## Ni3Ag7 in C2/m
r²SCAN results
unit cell volume: 303.9 Å³
number of formula units Z: 2
volume per atom: 15.20 Å³

## Cd2SSe in No. 186
Stillinger-Weber (force field) results
cell volume: 209.8 Å³
number of formula units Z: 2

## In8C in Pmma
r²SCAN results
volume of the unit cell: 1777 Å³
number of formula units Z: 8

## SiH2ClF in Cmc21
r²SCAN+rVV10 results
unit-cell volume: 318.0 Å³
number of atoms in the cell: 20

## SrSe3 in No. 113
r²SCAN+rVV10 results
volume of the conventional unit cell (8 atoms): 205.0 Å³

## 1T-PtS2 in No. 164
SevenNet-l3i5+D3(BJ) (machine-learned potential) results
unit cell volume: 53.04 Å³
number of atoms in the cell: 3
volume per atom: 17.68 Å³

## Pt2Mo-type VNi2 in No. 71
MEAM (force field) results
remark: doubtful: it relaxed to a cell whose proportions differ from the given one's by over 8%
cell volume (6 atoms): 72.85 Å³
volume per atom: 12.14 Å³

## CaPbZr2O6 in No. 123
LDA results
cell volume V (10 atoms): 136.3 Å³

## SrRuIrAs2 in No. 119
HSE results
unit-cell volume: 198.9 Å³
number of formula units Z: 2

## Fe2RhCo in No. 63
GGA-PBE results
volume of the unit cell (16 atoms): 201.0 Å³
volume per atom: 12.56 Å³

## Y4AsP2 in No. 15
GGA-PBE results
unit cell volume: 722.7 Å³
number of atoms in the cell: 28

## Sc(OH)2Br in P21/m
r²SCAN+rVV10 results
volume of the unit cell: 163.9 Å³
number of formula units Z: 2

## Ni4BiAs3 in Cmcm
r²SCAN results
unit cell volume (32 atoms): 493.1 Å³
volume per atom: 15.41 Å³

## LiCaLuF6 in No. 143
TM results
unit cell volume: 100.3 Å³
number of atoms in the cell: 9

## ScPtNiSn in F-43m
GGA-PBEsol results
conventional cell volume: 258.8 Å³
number of atoms in the cell: 16
volume per atom: 16.18 Å³

## MnCoGe in No. 194
GGA-PBEsol results
cell volume: 70.38 Å³
number of formula units Z: 2

## InGa3As2Sb2 in No. 8
GGA-PBEsol results
unit-cell volume: 431.2 Å³
number of formula units Z: 2

## FeSc2Te4 in No. 10
r²SCAN+rVV10 results
unit-cell volume (Z = 1): 193.2 Å³
volume per atom: 27.60 Å³

## Cs2AuSbCl6 in P4/mmm
GGA-PBEsol results
conventional cell volume: 302.4 Å³
number of atoms in the cell: 10

## InAlO3 in No. 221
GGA-PBE results
unit-cell volume (5 atoms): 51.43 Å³

## KGeSb in No. 156
vdW-DF3-opt2 results
volume of the unit cell: 93.61 Å³
number of formula units Z: 1
volume per atom: 31.20 Å³

## ThGeSe in No. 139
AM05 results
cell volume V (12 atoms): 279.9 Å³

## Pt3ZnGa2 in No. 191
r²SCAN results
cell volume V: 104.8 Å³
number of formula units Z: 1

## Na2Li2OSe in No. 160
GGA-PBEsol results
unit cell volume (hexagonal axes): 297.6 Å³
number of atoms in the cell: 18

## BaCrS2 in P4/nmm
SevenNet-l3i5 (machine-learned potential) results
unit-cell volume: 197.1 Å³
number of atoms in the cell: 8

## V3Zn4 in No. 11
r²SCAN results
cell volume: 194.3 Å³
number of formula units Z: 2

## orthorhombic CoP
BEEF-vdW results
volume of the unit cell (Z = 4): 92.32 Å³

## Ta3Co2Ge3C in No. 193
r²SCAN results
unit cell volume: 241.9 Å³
number of atoms in the cell: 18

## TaNb2Se5 in No. 20
r²SCAN+rVV10 results
unit cell volume (Z = 8): 1357 Å³
volume per atom: 21.20 Å³

## La2Rh4CuNiB2 in No. 139
SevenNet-l3i5 (machine-learned potential) results
volume of the conventional unit cell: 306.5 Å³
number of formula units Z: 2
volume per atom: 15.33 Å³

## Sc2Si5Sb3 in No. 2
r²SCAN+rVV10 results
unit cell volume: 1911 Å³
number of atoms in the cell: 80

## YNi3Sn2 in No. 191
r²SCAN results
cell volume V (18 atoms): 314.3 Å³